First-principles data

## C$_{2}$HO$_{2}$Cl$_{3}$ [P2$_{1}$/c]
DFT-HSE06 results
calculated minimum direct band gap: 6.10 eV
calculated E$_{gap}$ with SO coupling: 6.06 eV

## WSi$_{2}$N$_{4}$/MgAl$_{2}$S$_{4}$ vdW heterojunction
r2SCAN+rVV10 results
interlayer binding energy per unit area: 16.1 meV/Å²
interlayer distance d: 3.23 angstrom
interfacial dipole shift: -0.0778 eV

## AgCrSc$_{2}$C [P4/mmm]
DFT-r2SCAN results
V$_{zz}$ at the Sc nucleus: -7.44 ×10²¹ V/m²
EFG asymmetry parameter η at the Sc site: 0.22
unsigned quadrupole coupling constant (QCC) of Sc: 39.6 MHz
highest nuclear quadrupole resonance frequency of scandium: 8.43 MHz
V$_{zz}$ at the Cr nucleus: -15.2 ×10²¹ V/m²
EFG asymmetry parameter η at the Cr site: 0.00

## C$_{10}$H$_{10}$N$_{4}$O$_{2}$S$_{2}$ [P-1]
r2SCAN+SOC results
valence-band spin splitting Δ$_{v}$: 0.00 meV
valence-band spin-splitting coefficient α: 0.00 eV Å
spin splitting of the conduction band: 0.00 meV
CB spin-splitting coefficient α: 0.00 eV Å